Simulation summary

[r2SCAN+rVV10] cubic Y₂MnTe₄ in Fd3̄m, cubic: constant-volume heat capacity (Cv, 50 K) = 82.6 J/(mol K), constant-volume heat capacity (Cv, 100 K) = 137.2 J/(mol K), constant-volume heat capacity (Cv, 200 K) = 163.8 J/(mol K), constant-volume heat capacity (Cv, 298 K) = 169.4 J/(mol K), constant-volume heat capacity (Cv, 600 K) = 173.6 J/(mol K), constant-volume heat capacity (Cv, 1000 K) = 174.3 J/(mol K)
[r2SCAN+rVV10] monoclinic Ni(C₂H₈N₂)(C₂O₄) in C2/m, monoclinic: constant-volume heat capacity (Cv, 50 K) = 32 J/(mol K), constant-volume heat capacity (Cv, 100 K) = 82 J/(mol K), constant-volume heat capacity (Cv, 200 K) = 146 J/(mol K), constant-volume heat capacity (Cv, 298 K) = 194 J/(mol K), constant-volume heat capacity (Cv, 600 K) = 298 J/(mol K), constant-volume heat capacity (Cv, 1000 K) = 370 J/(mol K)
[r2SCAN+rVV10] tetragonal ordered Mg₀.₂Cd₀.₈Se in I4̄, tetragonal: constant-volume heat capacity (Cv, 50 K) = 20.6 J/(mol K), constant-volume heat capacity (Cv, 100 K) = 35.4 J/(mol K), constant-volume heat capacity (Cv, 200 K) = 45.2 J/(mol K), constant-volume heat capacity (Cv, 298 K) = 47.6 J/(mol K), constant-volume heat capacity (Cv, 600 K) = 49.2 J/(mol K), constant-volume heat capacity (Cv, 1000 K) = 49.6 J/(mol K)
[r2SCAN] Mn2CoGe in Imm2: constant-volume heat capacity (Cv, 50 K) = 21.6 J/(mol K), constant-volume heat capacity (Cv, 100 K) = 59.2 J/(mol K), constant-volume heat capacity (Cv, 200 K) = 86.4 J/(mol K), constant-volume heat capacity (Cv, 298 K) = 93.2 J/(mol K), constant-volume heat capacity (Cv, 600 K) = 98.0 J/(mol K), constant-volume heat capacity (Cv, 1000 K) = 99.2 J/(mol K)
[r2SCAN+rVV10] La4N2S3 in C2/m: constant-volume heat capacity (Cv, 50 K) = 56.7 J/(mol K), constant-volume heat capacity (Cv, 100 K) = 123.3 J/(mol K), constant-volume heat capacity (Cv, 200 K) = 180.9 J/(mol K), constant-volume heat capacity (Cv, 298 K) = 201.6 J/(mol K), constant-volume heat capacity (Cv, 600 K) = 217.8 J/(mol K), constant-volume heat capacity (Cv, 1000 K) = 222.3 J/(mol K)
[r2SCAN+U] rhombohedral FeIn₂AlO₆ in R3, rhombohedral: constant-volume heat capacity (Cv, 50 K) = 21 J/(mol K), constant-volume heat capacity (Cv, 100 K) = 65 J/(mol K), constant-volume heat capacity (Cv, 200 K) = 145 J/(mol K), constant-volume heat capacity (Cv, 298 K) = 188 J/(mol K), constant-volume heat capacity (Cv, 600 K) = 231 J/(mol K), constant-volume heat capacity (Cv, 1000 K) = 242 J/(mol K)
[r2SCAN+rVV10] tetragonal SrAl₂Te₄ in I422, tetragonal: constant-volume heat capacity (Cv, 50 K) = 79.1 J/(mol K), constant-volume heat capacity (Cv, 100 K) = 121.8 J/(mol K), constant-volume heat capacity (Cv, 200 K) = 154.0 J/(mol K), constant-volume heat capacity (Cv, 298 K) = 164.5 J/(mol K), constant-volume heat capacity (Cv, 600 K) = 172.2 J/(mol K), constant-volume heat capacity (Cv, 1000 K) = 173.6 J/(mol K)
[r2SCAN+rVV10] rhombohedral CdIn₄Sb₄Se in R3m, rhombohedral: constant-volume heat capacity (Cv, 50 K) = 116 J/(mol K), constant-volume heat capacity (Cv, 100 K) = 191 J/(mol K), constant-volume heat capacity (Cv, 200 K) = 232 J/(mol K), constant-volume heat capacity (Cv, 298 K) = 241 J/(mol K), constant-volume heat capacity (Cv, 600 K) = 247 J/(mol K), constant-volume heat capacity (Cv, 1000 K) = 249 J/(mol K)
[r2SCAN] Lu2Zr2O7 in C2/m: constant-volume heat capacity (Cv, 50 K) = 46 J/(mol K), constant-volume heat capacity (Cv, 100 K) = 103 J/(mol K), constant-volume heat capacity (Cv, 200 K) = 178 J/(mol K), constant-volume heat capacity (Cv, 298 K) = 216 J/(mol K), constant-volume heat capacity (Cv, 600 K) = 255 J/(mol K), constant-volume heat capacity (Cv, 1000 K) = 267 J/(mol K)
[r2SCAN+rVV10] tetragonal Cs₃Mg₂Cl₇ in I4/mmm, tetragonal: constant-volume heat capacity (Cv, 50 K) = 120 J/(mol K), constant-volume heat capacity (Cv, 100 K) = 212 J/(mol K), constant-volume heat capacity (Cv, 200 K) = 271 J/(mol K), constant-volume heat capacity (Cv, 298 K) = 286 J/(mol K), constant-volume heat capacity (Cv, 600 K) = 295 J/(mol K), constant-volume heat capacity (Cv, 1000 K) = 298 J/(mol K)
[r2SCAN] tetragonal LaAg₂Si₂ in I4/mmm, tetragonal: constant-volume heat capacity (Cv, 50 K) = 42.5 J/(mol K), constant-volume heat capacity (Cv, 100 K) = 80.0 J/(mol K), constant-volume heat capacity (Cv, 200 K) = 108.0 J/(mol K), constant-volume heat capacity (Cv, 298 K) = 116.5 J/(mol K), constant-volume heat capacity (Cv, 600 K) = 122.5 J/(mol K), constant-volume heat capacity (Cv, 1000 K) = 124.0 J/(mol K)
[r2SCAN] hexagonal GdPdP in P6₃/mmc, hexagonal: constant-volume heat capacity (Cv, 50 K) = 28.5 J/(mol K), constant-volume heat capacity (Cv, 100 K) = 50.7 J/(mol K), constant-volume heat capacity (Cv, 200 K) = 65.7 J/(mol K), constant-volume heat capacity (Cv, 298 K) = 70.5 J/(mol K), constant-volume heat capacity (Cv, 600 K) = 73.8 J/(mol K), constant-volume heat capacity (Cv, 1000 K) = 74.4 J/(mol K)